crystal  symmetry  system  functional  remark  theoretical smallest direct gap [eV]
Rb2Mg2AsSb  P4mm  -  DFT-LDA  -  0.812
MgCd4Hg3Se8  P3m1  -  HSE  -  0.758
InScN2  I-42d  -  HSE  -  3.423
CdGaSbS  R3m  (11-20) biaxial strain, ε = +3%  HSE  -  0.420
SrSn2S3  I4/mmm  in the unit cell of CaSn2S3  HSE  doubtful  0.248
Mg3CdHg2Se6  C2/m  in the unit cell of Mg3CdHg2S6  PBEsol+D3(BJ)  -  1.306
NaBaHgSb  F-43m  -  DD-RSH-CAM  -  1.224
MgBe3Se3Te  Pmm2  -  GGA-PBEsol  -  1.954